## chalcopyrite AlAgSe2 (I-42d)
r2SCAN results
magnetic moment: 0.00 μB/formula unit

## Mn2Tl2O7 (Fd-3m)
r2SCAN+U results
magnetic moment: 6.00 μB/formula unit

## Fe2Ca2SrO5 (Immm)
PBE+U results
magnetic moment: 0.00 μB/formula unit

## Ir3FeZr4 (I4/mmm)
r2SCAN results
remark: another spin order may be lower
magnetic moment: 1.99 μB/formula unit

## CrMnK3O8 (R3m)
r2SCAN+U results
magnetic moment: 0.00 μB/formula unit

## gamma-VH2 (Fm-3m)
r2SCAN+rVV10 results
magnetic moment: 0.00 μB/formula unit

## Zr4C3 (R-3m)
r2SCAN results
magnetic moment: 0.00 μB/formula unit

## karelianite (V2O3)
HSE06+D3 results
remark: in its own antiferromagnetic order
magnetic moment: 0.00 μB/formula unit

## Mn2CoO5 (Imma)
r2SCAN+U results
magnetic moment: 3.00 μB/formula unit

## FeSrO3 (C222_1)
r2SCAN+U results
magnetic moment: 0.00 μB/formula unit

## Sn4Cu3PtTh2 (P-4m2)
PBE results
magnetic moment: 0.00 μB/formula unit

## Re2MnB3 (Cmcm)
PBE results
magnetic moment: 0.00 μB/formula unit

## Li2TaO3 (I4/mmm)
r2SCAN results
magnetic moment: 0.00 μB/formula unit

## S3O9 (R3m)
r2SCAN results
magnetic moment: 0.00 μB/formula unit

## MnCaO2 (P4/mmm)
TPSS results
remark: not the ground state
magnetic moment: 3.42 μB/formula unit

## MnBr2 (P-3m1)
r2SCAN results
remark: in its own antiferromagnetic order
magnetic moment: 0.00 μB/formula unit

## NiCoLa (P-6m2)
r2SCAN results
magnetic moment: 0.00 μB/formula unit

## FeCoCuF6 (P4_2nm)
r2SCAN+U results
magnetic moment: 2.00 μB/formula unit

## CoAg2Ba2O2Se2 (I4/mmm)
PBEsol results
remark: other calculations of this phase find no net moment
magnetic moment: 2.34 μB/formula unit

## (H3O)Cl3·H2O (Pc)
r2SCAN results
magnetic moment: 0.00 μB/formula unit

## RhCaF6 (R-3m)
PBEsol results
remark: another spin order may be lower
magnetic moment: 1.00 μB/formula unit

## NiMnSi (P-62m)
r2SCAN results
remark: the magnetic order is undecided
magnetic moment: 3.28 μB/formula unit

## AgNi5 (P4/mmm)
PBEsol+SOC results
remark: another spin order may be lower
magnetic moment: 2.81 μB/formula unit

## MnKCl2F (P4/mmm)
r2SCAN+U results
magnetic moment: 0.00 μB/formula unit